Within GGA-PBEsol, CuRu3 (P4/mmm) is found to have a directionally averaged resistivity–mean free path product of 5.061 10⁻¹⁶ Ω m², a resistivity–mean free path product in the basal plane of 4.159 10⁻¹⁶ Ω m², a (ρλ)_c of 8.941 10⁻¹⁶ Ω m², a Voigt-Reuss-Hill Poisson ratio ν_VRH of 0.286, a polycrystalline longitudinal elastic wave velocity vl of 6.302 km/s and a polycrystalline shear wave velocity of 3.448 km/s. RuRhAl2 (P4/mmm) was studied in GGA-PBEsol, where its directionally averaged resistivity–mean free path product equals 10.65 10⁻¹⁶ Ω m², its resistivity–mean free path product in the basal plane equals 10.62 10⁻¹⁶ Ω m², its (ρλ)_c equals 10.72 10⁻¹⁶ Ω m², its Voigt-Reuss-Hill Poisson ratio ν_VRH equals 0.263, its polycrystalline longitudinal elastic wave velocity vl equals 6.828 km/s and its polycrystalline shear wave velocity equals 3.875 km/s.